DFT results

Calculations on RbEuPO₄ (Pnma, No. 62) with r2SCAN meta-GGA yield an energy offset ΔE to the next same-spin valence band of 0.00 eV. With r²SCAN+U, we obtain for Rb2MnU3O12 (R-3m) an energy offset ΔE to the next same-spin valence band of 0.00 eV. Calculations on KFeMo₂O₈ (C2/c, No. 15) with r²SCAN+U yield an energy offset ΔE to the next same-spin valence band of 0.00 eV. Calculations on RbNiRhF6 (P312) with r²SCAN+U yield an energy offset ΔE to the next same-spin valence band of 0.00 eV and an energy separation between the spin-up and spin-down valence-band maxima of 0.01 eV.